Computed values

[HSE06] wurtzite GaN [P63mc], Ge on Ga's site next to O on N's site: pair binding energy for Fermi energy at the valence band edge (isolated defects minus complex) = -0.85 eV, pair binding energy for Fermi energy at mid-gap (isolated defects minus complex) = -0.85 eV, pair binding energy for Fermi energy at the conduction band edge (isolated defects minus complex) = 0.32 eV, pair binding energy for neutral pair from neutral constituents (isolated defects minus complex) = 0.32 eV
[r²SCAN] ferroelectric orthorhombic hafnium oxide, nearest-neighbor Mg_Hf–Ta_Hf pair (remark: some electrons of Mg_Hf–Ta_Hf(-5) may be the host's own; Mg_Hf–Ta_Hf(-5) may not be converged; some electrons of Ta_Hf(-3) may be the host's own): pair binding energy for Mg_Hf′′ + Ta_Hf′′′ ⇌ (Mg_Hf-Ta_Hf)′′′′′ (isolated defects minus complex) = -0.62 eV